V₈KO₁₃ (P1) was studied in PBE+U (remark: another spin order may be lower), where its magnetic moment equals 0.99 μB/formula unit.
Al₃Fe₂ (P3̄m1) was studied in DFT-r2SCAN (remark: not the ground state), where its total magnetic moment per formula unit equals 4.22 μB.
Within r2SCAN+rVV10, EuIBr (P3m1) (remark: the magnetic order is undecided) is found to have a magnetic moment per formula unit of 7.00 μB.
Within r2SCAN+rVV10, CsScO2 (P21/c) is found to have a M_tot of 0.00 μB per formula unit.
Within DFT-r2SCAN, SnRhTa (P6̄2c) is found to have a net magnetic moment of 0.00 μB per formula unit.
AuTlSe (Cmme) was studied in r2SCAN+rVV10, where its total magnetic moment per formula unit equals 0.00 μB.
spinel Cr₂ZnSe₄ was studied in rVV10, where its net moment per formula unit equals 6.00 μB.
AuMg₂Eu (Cmcm) was studied in PBEsol+U (remark: another spin order may be lower), where its magnetic moment per formula unit equals 7.31 μB.
Within DFT-r2SCAN, VAu₂TlO₄ (P4̄2₁c) is found to have a magnetic moment of 0.00 μB/formula unit.
Within r2SCAN+rVV10, nowackiite (Zn₃Cu₆As₄S₁₂) is found to have a net moment of 0.00 μB/formula unit.
Within DFT-HSE06, Nb₄Ba₃O₁₂ (P4/mmm) is found to have a total magnetic moment per formula unit of 0.00 μB.
Within DFT-r2SCAN, Ti₈ON₇ (Fm3̄m) is found to have a total magnetic moment of 0.00 μB/formula unit.
Within DFT (LDA), RhIrSr₂Ba₂O₈ (Amm2) (remark: another spin order may be lower) is found to have a magnetic moment of 0.77 μB/formula unit.
Co2NiBe3 (P-3m1) was studied in DFT-r2SCAN (remark: the magnetic order is undecided), where its magnetic moment equals 0.00 μB/formula unit.
Within LDA+U, iron oxychloride (P2/c) is found to have a total spin moment of 0.00 μB per formula unit.
Within DFT-r2SCAN, cubic strontium fluoride is found to have a net moment of 0.00 μB/formula unit.